Calculations on rock-salt TiC (Fm-3m) (+1.6% biaxial strain in the (001) plane, other dimensions held) with DFT (PBEsol) yield a density of states within about 0.2 eV of the Fermi level of 0.153 states/eV per atom, a mean Fermi velocity of 5.618 10⁵ m/s, a Drude plasma energy (mean over directions) of 3.507 eV, a Drude plasma energy (in the basal plane) of 3.533 eV, a Drude plasma energy (along c) of 3.455 eV and a resistivity times mean free path, ρλ (mean over directions) of 24.64 10⁻¹⁶ Ω m².
With HSEsol, we obtain for Ba₃SnO₅ (I4/mcm) a net magnetic moment of 0.0 μB/atom.
Calculations on Ba₃In₂O₆ (I4/mmm) with r²SCAN with independent particles and G0W0's gap yield an electronic permittivity by independent particles of 3.90.
With DFT (r2SCAN), we obtain for Cs2Pt3Tl5 (P6/mmm) a density of 7.42 g/cm³, an energy above competing phases of -19 meV/atom, a cohesive energy of 3.12 eV/atom and a states at Fermi level of 0.29 per eV per atom.
With HSE06@PBE, we obtain for the (100) surface of HfSnO4 (Cmmm) (13.6 Å film) a surface electron affinity of 5.6 eV.
Calculations on Rb₂PtH₆ (Fm-3m) with GW (G0W0@PBE) yield a calculated smallest direct gap of 6.460 eV.
With r²SCAN with the coupling to phonons, we obtain for Sr₅Al₅Si₃H₂ (R3m) a Sommerfeld coefficient γ in r2SCAN of 17.92 mJ/(mol K²).
With DFT (PBE), we obtain for ScAlN2 (P4/mmm) (-1% uniaxial strain along [110]) a hole mass (harmonic mean over directions) of 0.285 m_e, an energy relative to the unstrained cell of 1.118 meV/atom and a uniaxial stress, positive in tension of -3.441 GPa.
Calculations on LaAu₂Cd (Fm-3m) with DFT (PBE) yield a volume of 24 Å³/atom.
With G0W0@r²SCAN (with r²SCAN's spin-orbit coupling added), we obtain for CsHBr₂ (I4/mcm) a calculated least direct gap by G0W0 with spin-orbit coupling of 7.19 eV and a calculated excess of the least direct gap over the band gap by G0W0 with spin-orbit coupling of 0.00 eV.
With DFT (r2SCAN), we obtain for LiPt₂Cu (R-3m) a volume of 14 Å³/atom.
Calculations on Sc₂(SO₄)₃ (scandium sulfate) (R-3c) with DFT (r2SCAN) yield a density of 2.49 g/cm³, an energy above competing phases of -324 meV/atom and a cohesive energy of 5.25 eV/atom. Measurements on Sc2(SO4)3 (rhombohedral, R-3) find a density of 2.56 g/cm³ (powder, X-ray).
With GW (G0W0@r²SCAN), we obtain for K₂PtS₂ (Immm) a calculated band gap of 2.8 eV.
With DFT (r2SCAN), we obtain for Ca₃Al₂Ge₂ (Immm) a phonon-limited resistivity at 300 K along the best direction in r2SCAN of 31.76 μΩ cm.
With EAM (force field), we obtain for FePtPd (P3m1) (remark: not the ground state) an elastic constant C44 of 53.49 GPa, a Poisson's ratio (Hill average) of 0.365, a longitudinal speed of sound in a polycrystal of 4.500 km/s, a transverse speed of sound in a polycrystal of 2.073 km/s and an elastic Debye temperature of 291.7 K.
With DFT (PBEsol), we obtain for a sheet of HfMoS₄ (+0.75% biaxial strain in its plane) a density of states within about 0.2 eV of the Fermi level of 0.524 states/eV per atom, an energy relative to the unstrained cell of 1.353 meV/atom and a mean in-plane stress, positive in tension of 1.014 N/m.
With DFT (r2SCAN), we obtain for Rb2KCoF6 (Immm) (bands: r2scan) a width W of the frontier d bands of 2.79 eV, a strongest hopping in the frontier d bands of 0.019 eV and a spread of the frontier d orbitals' levels of 2.65 eV.
Calculations on Ni₆InTe₂ (I4mm) with r²SCAN+rVV10 yield a density of 8.93 g/cm³, a cohesive energy of 4.25 eV/atom and a states at Fermi level of 0.53 per eV per atom.
With r²SCAN+rVV10 with independent particles and r²SCAN+rVV10's gap, we obtain for BiCdS₂Cl (Pnma) (gap: own, wavelength: 494, thickness: 500) a spread of the onset of absorption between polarisations of 0.25 eV, an absorption coefficient at 494 nm of 0.29 per μm, a limiting solar efficiency of a film 500 nm thick of 9.8 % and an electronic permittivity by independent particles of 8.05.
With PBE+D3(BJ), we obtain for a sheet of ordered InSe₀.₇₅S₀.₂₅ a mean electron effective mass of 0.19 m_e.
Calculations on a neutral C vacancy in Ti2CS (P63/mmc) (C-rich) with DFT (r2SCAN) yield a formation energy of 3.1 eV.
With DFT (r2SCAN), we obtain for OsPt₄InSi (P4/mmm) a shear modulus of 93 GPa and a Young's modulus of 247 GPa.
With HSEsol, we obtain for LiYSe₂ (R-3m) a formation energy of -1.9 eV/atom.
With DFT (r2SCAN), we obtain for RbNb(BO3)2 (R-3m) a formation energy of -2.7 eV/atom.
Calculations on magnesium scandium sulfide thiospinel with HSEsol yield a net magnetic moment of 0.0 μB/atom.
With r²SCAN+rVV10, we obtain for Li₃Zn₂Si₂ (P3m1) a net magnetic moment of 0.0 μB/atom.
With r²SCAN+rVV10, we obtain for Th₂SbTe₄ (P4₂/nmc) a density of 8.51 g/cm³, an energy above competing phases of 173 meV/atom, a cohesive energy of 4.72 eV/atom and a states at Fermi level of 0.52 per eV per atom.
Calculations on Li2NiGe (F-43m) with DFT (r2SCAN) yield a density of 5.00 g/cm³, an energy above competing phases of 23 meV/atom, a cohesive energy of 3.27 eV/atom and a states at Fermi level of 0.41 per eV per atom.
Calculations on Pd₂TeCl₂ (Ibam) with r²SCAN+rVV10 yield a static dielectric constant of 10.
With r²SCAN+rVV10, we obtain for Li2Mg4Hf9N14 (R-3m) a volume of 11 Å³/atom.
With r²SCAN, of the electrons alone, at long wavelengths, we obtain for La₂Ti₃O₉ (P-3c1) a refractive index of 2.433 and a birefringence of 0.065.
With DFT (r2SCAN), we obtain for WCoB (P-62m) a net magnetic moment of 0.0 μB/atom.